First-principles data

Ba2CuScO4 (P4/mmm) / r2SCAN meta-GGA / c_v at 298 K 0.378 kJ/(kg K)
AlOCl on InSe / HSE06 with r2SCAN's spin-orbit shift / calculated band gap E_g of InSe 2.39 eV / calculated band gap E_g of AlOCl 7.51 eV
CrTi2S6 (C2/m), at T = 300 K / r2SCAN+rVV10 / frequency at 50% cumulative lattice thermal conductivity for 100 nm grains 74 1/cm / frequency at 90% cumulative lattice thermal conductivity for 100 nm grains 166 1/cm
TlTi2Br6 (C2/m) / r2SCAN+U+rVV10 / mean net atomic charge of Tl from Bader analysis 0.73 e / mean net atomic charge of Ti from Bader analysis 1.66 e / mean net atomic charge of Br from Bader analysis -0.68 e
Cd2WVN4 (P-6m2) / PET-OMat-S (machine-learned potential) / elastic stiffness constant C44 2.99 GPa / Poisson's ratio ν_H in the Hill approximation 0.422
TiS2 (P63mc), +2.4% biaxial strain in the (0001) plane / rVV10 / lowest optical-branch frequency at the BZ center (negative for an imaginary mode) 22.73 1/cm
CuCd3Br8 (C2/m) / r2SCAN+rVV10 / average volume per atom 27.8 Å3/atom
Ca3Cu5Ga6 (Pmmn) / r2SCAN meta-GGA / Fermi-level DOS projected onto Ca 3d orbitals (per eV per Ca atom) 0.36 / Fermi-level DOS projected onto Cu 3d orbitals (per eV per Cu atom) 0.099 / Fermi-level DOS projected onto Ga 4s orbitals (per eV per Ga atom) 0.051 / Fermi-level DOS projected onto Ga 4p orbitals (per eV per Ga atom) 0.42